We ran optB86b-vdW on YBi₂O₄Cl [P4/mmm, #123] and found that its magnetic moment is 0.00 μB/formula unit.
We ran DFT (r2SCAN) on Mg(HSeO₃)₂ [P2₁/c, #14] and found that its total spin moment per formula unit is 0.00 μB.
We ran r2SCAN+D4 on CuGaF₄ [P2₁/c, #14] and found that its total magnetic moment per formula unit is 0.00 μB.
We ran r2SCAN+rVV10 on TeO2 [P212121] and found that its total magnetic moment per formula unit is 0.00 μB.
We ran DFT-PBE on LuMnGe [Pnma, #62] and found that its total spin moment per formula unit is 0.00 μB.
We ran r2SCAN+rVV10 on Hg₂AsF₃ [R-3m, #166] and found that its magnetic moment per formula unit is 0.00 μB.
When Li2RhO3 [C2/m] is calculated with DFT (r2SCAN) (remark: the magnetic order is undecided), the net magnetic moment is 1.00 μB per formula unit.
When CsPaBr₄ [C2/m, #12] is calculated with r2SCAN+rVV10, the net magnetic moment per f.u. is 2.00 μ_B.
When Ba6Ga5N [R-3c] is calculated with DFT (r2SCAN), the total spin moment is 0.00 μB/formula unit.
We ran DFT (r2SCAN) on anti-CdI2-type Ti₂O and found that its net moment is 0.00 μB/formula unit.
When Hf4SnB4S [P-6m2] is calculated with DFT-PBE, the magnetic moment is 0.00 μB per formula unit.
We ran hybrid DFT (HSE06) on Zr₃O₄S₂ [I4/mmm, #139] and found that its magnetic moment is 0.00 μB per formula unit.
When Li₂PbCl₆ [R-3, #148] is calculated with r2SCAN+rVV10, the total spin moment is 0.00 μB per formula unit.
When Sr₂TiRuO₆ [I4/m, #87] is calculated with DFT-PBEsol, the magnetic moment is 1.88 μB per formula unit.
We ran r2SCAN+U+rVV10 on Cu₂CdO₂ [I4₁/amd, #141] and found that its magnetic moment per formula unit is 0.00 μB.
We ran r2SCAN+rVV10 on SiF4 [P42/nmc] and found that its net moment per formula unit is 0.00 μB.